According to r²SCAN+rVV10, PbGe2C [P3m1, trigonal] has a cell volume V (4 atoms) of 76.85 Å³.
At the PET-OMAD-S (machine-learned potential) level, CuAu-ordered Ga0.5In0.5Sb shows a unit cell volume (4 atoms) of 126.0 Å³.
At the DFT-r2SCAN level, CoBi15Y16O48 [P1, triclinic] shows a conventional cell volume (80 atoms) of 1282 Å³ and a volume per atom of 16.02 Å³.
At the PBE0 level, NdLaO3 [Pna21, orthorhombic] shows a cell volume V of 332.4 Å³, a number of formula units Z of 4 and a volume per atom of 16.62 Å³.
According to r²SCAN+rVV10, LiSi2N3 [Cmc21, orthorhombic] has a cell volume (24 atoms) of 231.4 Å³.
According to DFT-r2SCAN, Zn2RbAs2H [I4mm, tetragonal] has a unit cell volume of 255.8 Å³, a number of atoms in the cell of 12 and a volume per atom of 21.32 Å³.
According to SevenNet-l3i5 (machine-learned potential), ZrVTe8 [P422] has a unit cell volume (10 atoms) of 320.5 Å³.
At the DFT-HSE06 level, HgCdZnO3 [C2/m, monoclinic] shows a cell volume of 321.4 Å³ and a number of formula units Z of 4.
According to DFT-r2SCAN, KCaFeRu3P4 [Pmm2] has a unit cell volume of 178.1 Å³ and a number of formula units Z of 1.
According to DFT (LDA), hexagonal WC [P-6m2, hexagonal] has a unit-cell volume (Z = 1) of 20.22 Å³.
According to mBEEF, In2NiRh [Fm-3m, cubic] has a volume of the unit cell of 253.1 Å³, a number of atoms in the cell of 16 and a volume per atom of 15.82 Å³.
According to DFT-r2SCAN, Y2ZnS4 [Pnma] has a unit cell volume (28 atoms) of 672.6 Å³ and a volume per atom of 24.02 Å³.
At the DFT-PBEsol level, tetragonal TiPbO3 [P4mm, tetragonal] shows a cell volume V of 62.92 Å³, a number of atoms in the cell of 5 and a volume per atom of 12.58 Å³.
According to PBEsol+D3, Mg4Se3O [Pm-3m, cubic] has a unit cell volume (8 atoms) of 144.0 Å³.
At the DFT-PBEsol level, IrTi3 [Cmcm, orthorhombic] shows a cell volume (16 atoms) of 242.7 Å³.
At the DFT-r2SCAN level, In2Pd6B [Fm-3m, cubic] shows a cell volume V (36 atoms) of 545.0 Å³ and a volume per atom of 15.14 Å³.
According to EAM (force field), FeNiCo2 [P4/mmm, tetragonal] has a cell volume V of 44.82 Å³ and a number of atoms in the cell of 4.
According to HSE06+D3(BJ), Sn3S4Se2 [C2/m, monoclinic] has a cell volume V (18 atoms) of 411.4 Å³ and a volume per atom of 22.86 Å³.
According to MACE-MPA-0 (machine-learned potential), Zn2Cu4SiGeO4Te4 [Amm2, orthorhombic] (remark: doubtful: it relaxed to a cell whose proportions differ from the given one's by over 8%) has a cell volume V of 594.0 Å³, a number of formula units Z of 2 and a volume per atom of 18.56 Å³.
At the DFT-r2SCAN level, ordered Ga0.2Al0.8P [I-4, tetragonal] shows a unit-cell volume (20 atoms) of 408.8 Å³ and a volume per atom of 20.44 Å³.
At the DFT-PBEsol level, Pd2MgCaH6 [R32, rhombohedral] shows a cell volume V (hexagonal axes) of 282.3 Å³, a number of atoms in the cell of 30 and a volume per atom of 9.410 Å³.
At the r²SCAN+rVV10 level, PtCs2Sb2 [Cmcm, orthorhombic] shows a cell volume of 767.2 Å³ and a number of formula units Z of 4.
At the DFT-PBEsol level, GaMn3 [Pmm2, orthorhombic] (remark: doubtful) shows a unit cell volume of 46.34 Å³ and a number of formula units Z of 1.
At the DFT-PBEsol level, Ca2Bi2AlBO8 [Cm] shows a conventional cell volume of 384.9 Å³ and a number of atoms in the cell of 28.